When antimony selenobromide (space group P3m1, no. 156) is calculated with r²SCAN+D3(BJ), the optical absorption threshold at 10 per micron is 2.022 eV, the reflectance at 589 nm is 36.43 %, the real refractive index (589 nm) is 3.962, the k (589 nm) is 0.555, the real refractive index (193 nm) is 0.846 and the k (193 nm) is 1.737. When HfTi2GeC4 (space group P3m1, no. 156) is calculated with PBEsol, the B_0 is 163 GPa. When the (01-15) surface of Mn3Co3Ga2 (space group R3m) is calculated with r2SCAN, the surface energy is 2.26 J m⁻². We ran r2SCAN on a substitutional chlorine impurity at the oxygen site in glassy Al25Si12.5O62.5 (site-averaged, E_F at the VBM, chemical potentials referenced to molecular Cl2 and O2) (remark: the same calculation in HSE06 failed its lab check; a learned potential made the glass) and found that its defect formation energy (q = +1) is 1.55 eV, its defect formation energy (q = 0) is 5.38 eV and its defect formation energy (q = -1) is 8.63 eV. When intermetallic NbPtZn (space group Immm, no. 71) is calculated with r2SCAN, the principal component of the electric field gradient at the niobium site is -2.09 ×10²¹ V/m², the size of the Nb NMR quadrupolar coupling C_Q is 16.2 MHz, the highest-frequency Nb NQR line is 2.56 MHz, the principal component of the electric field gradient at the zinc site is -2.77 ×10²¹ V/m² and the (V_xx − V_yy)/V_zz at the Zn site is 0.37. When intermetallic HfSnBi (space group P4/nmm, no. 129) is calculated with r²SCAN+rVV10, the resistivity × MFP, worst axis is 39.2 ×10⁻¹⁶ Ω m². We ran r²SCAN shifted to the HSE06 gap on calcium gallium nitride (Ca3GaN3) (space group P2_1/c, no. 14) and found that its n(0) is 2.31, its high-frequency dielectric constant is 5.32, its real refractive index (589 nm) is 2.42, its optical anisotropy Δn in the long-wavelength limit is 0.020, its Δn at 589 nm is 0.032 and its Abbe's number is 15. We ran r²SCAN with HSE06 band edges on a substitutional carbon impurity at the oxygen site in 2H-copper aluminum oxide (space group P6_3/mmc, no. 194) (at the defect's most favorable μ limit) and found that its defect formation energy at the valence band maximum (q = +1) is 7.16 eV, its defect formation energy at the valence band maximum (q = 0) is 7.11 eV, its defect formation energy at the valence band maximum (q = -1) is 8.99 eV and its defect formation energy at the valence band maximum (q = -2) is 11.63 eV. We ran r2SCAN on SrPd4Pt2 (space group I4/mmm) and found that its B_0 is 151 GPa. When MgPd5Au6 (space group Immm) is calculated with r2SCAN, the average Bader volume of Mg is 5.4 Å³, the average Bader volume of Pd is 15.8 Å³ and the average Bader volume of Au is 18.5 Å³. We ran PBEsol on Ga2AlP2Sb (space group P3m1) (at 6 GPa) and found that its min. optical phonon freq. at Γ (imag. as negative) is 42.03 cm⁻¹, its directionally averaged lattice thermal conductivity κ_L at 300 K is 15.29 W/(m·K), its lattice contribution to the thermal conductivity normal to the c axis at 300 K is 18.19 W/(m·K), its phonon thermal conductivity along the c-axis at 300 K is 9.485 W/(m·K) and its average κ_L at 300 K (isotopically pure) is 15.49 W/(m·K). We ran r2SCAN on amorphous In77Ga23 oxide (remark: a learned potential made the glass) and found that its ε_s is 16.141. We ran r2SCAN on RbLiMo3O10 (space group Pnma) and found that its b-axis hole mass m_h,b is 3.1 m_0, its a-axis hole mass m_h,a is 11 m_0 and its m*_h,∥c is 15 m_0. When potassium silver scandium chloride (KAgScCl5) (space group C2/c, no. 15) is calculated with HSE06, the computed band-gap energy is 4.22 eV. When Ba2PtPuO6 (space group C2/m) is calculated with r²SCAN+U, the net magnetic moment μ is 0.20 μB/atom. We ran r2SCAN on Cs4NaPu3O12 (space group Im-3m) and found that its μ_0M is 0.10 T. We ran r2SCAN on lithium lanthanum tantalum oxide (LiLa2TaO6) (space group P2_1/c, no. 14) and found that its self-trapping energy of the electron polaron is 0.66 eV, its electron polaron level below the CBM is 1.70 eV and its Ta-centered electron polaron level depth is 1.70 eV. We ran r²SCAN+rVV10 on the (010) facet of strontium palladium antimonide (Sr3Pd2Sb4) (space group C2/m, no. 12) (terminated by Sr3Pd2Sb4 over Sr3Pd2Sb4) and found that its Sb surface-atom displacement along the outward normal, referenced to the slab center is 0.08 Å and its Pd surface-atom displacement along the outward normal, referenced to the slab center is -0.39 Å. When intermetallic ScTa6Sn6 (space group P6/mmm, no. 191) is calculated with r2SCAN, the N(E_F) including spin-orbit coupling is 0.16 per eV per atom. We ran LAK on lanthanum platinum lead silicide (LaPtPb2Si) (space group I4mm, no. 107) (uniaxial strain ∥ [110]: +1.2%) and found that its DOS within ~0.2 eV of E_F is 0.268 states/eV per atom. We ran r2SCAN on calcium magnesium germanide (CaMgGe) (space group Pnma, no. 62) and found that its average electron effective mass is 0.55 m_0. When double perovskite Sr2LuNbO6 is calculated with r²SCAN + spin-orbit coupling, the spin-orbit-induced spin splitting in the valence band is 0.00 meV, the valence-band spin-splitting strength α_v is 0.00 eV Å, the spin-orbit-induced spin splitting in the conduction band is 0.00 meV and the coefficient α of the linear-in-k spin splitting in the conduction band is 0.00 eV Å. We ran r²SCAN+U on nickel titanium oxide (NiTi2O5) (space group Cmcm, no. 63) and found that its shear elastic modulus is 74.7 GPa, its Young's modulus (Y) is 197 GPa, its Poisson's ratio is 0.32, its mass density is 4.29 g/cc, its bulk modulus −V(∂P/∂V) is 183 GPa and its A_U is 0.22. When N2H9InP2O8 (space group Fdd2, no. 43) is calculated with r2SCAN, the electron effective mass along c is 0.43 m_0, the electron m* (∥ a) is 0.48 m_0 and the effective mass of electrons along the crystallographic b axis is 0.50 m_0.